r2SCAN with HSE06 band edges predicts that a calcium vacancy defect in antifluorite dicalcium germanide (remark: further charges may be stable) has a transition level ε(2+/-) measured down from the CBM of 0.61 eV, a transition level ε(-/2-) measured from the VBM of 0.47 eV and a transition level ε(-/2-) measured down from the CBM of 0.56 eV.

HSE predicts that KFe3(SO4)2(OH)6 (R-3m) has a largest magnitude of the magnetisation integrated over one Fe-centred atomic sphere of 4.09 μ_B.

r²SCAN predicts that YRh2IrGa4 (R-3m) has a Fermi-level density of states of 0.29 per eV per atom.

r2SCAN+U+rVV10 gives CdI2-type cobalt dioxide a rigidity modulus of 43.9 GPa, a Young's modulus E of 111 GPa, a lateral contraction ratio ν of 0.26, a D_calc of 5.11 g/cm3, a bulk modulus (K) of 43.6 GPa and a universal anisotropy factor AU of 12.

GGA-PBEsol predicts that W₃Ta (P4/mmm, no. 123) (lattice parameters set to W₃Mo values) has a density of states within about 0.2 eV of the Fermi energy of 0.360 states/eV per atom and a mean Fermi velocity ⟨vF⟩ of 8.100 10⁵ m/s.

r2SCAN with HSE06 band edges gives aluminum substituting for zinc in Zn₂WO₄ (C2/c, no. 15) a transition level ε(+/0) measured from the VBM of 1.28 eV and a transition level ε(+/0) measured down from the CBM of 0.59 eV.

r²SCAN predicts that Fe6AlB2 (Immm) has a per-atom electron population of the occupied Fe(3d) states of 6.8, a band center ε_3d − EF of occupied Fe states of -2.89 eV, a per-atom electron population of the occupied Al(3p) states of 2.5, a band center ε_3p − EF of occupied Al states of -4.13 eV, a per-atom electron population of the occupied B(2p) states of 2.8 and a band center ε_2p − EF of occupied B states of -4.95 eV.

r²SCAN gives EuNiGeH₂ (P6₃/mmc, no. 194) a Ni–H nearest-neighbor distance of 1.55 angstrom, a Ni–Ge nearest-neighbor distance of 2.38 angstrom and a Eu–H nearest-neighbor distance of 2.46 angstrom.

r²SCAN gives Al₂CTe (I4̄2d, no. 122) a conduction-band Fröhlich electron–phonon coupling constant of 0.348, an electron polaron binding energy Ep of 21 meV, a conduction-band polaron mass of 0.32 m_0 and an effective LO phonon energy ħω_LO of 60 meV.

r²SCAN gives MgMnZrS₄ (Imma, no. 74) an antiferromagnetic-to-paramagnetic transition temperature of 48 K, a mean-field ordering temperature of 63 K, a ΘCW of -77 K, a width of the magnon spectrum of 7.3 meV, a maximum magnon velocity of 4.4 km/s and a minimum spin-wave velocity of 3.1 km/s.

r2SCAN+rVV10 predicts that BaLa₂PtTe₅ (P4/mbm, no. 127) has a formation energy relative to the convex hull of 110 meV/atom, an atomization energy per atom of 4.76 eV per atom, a D_calc of 6.93 g/cm3 and a formation energy E_f calculated with spin–orbit coupling (SOC) of -1.480 eV per atom.

r2SCAN+U predicts that CsFeMo₂O₈ (P3̄m1, no. 164) has an effective mass of electrons in the (001) plane of 2.2 m_0.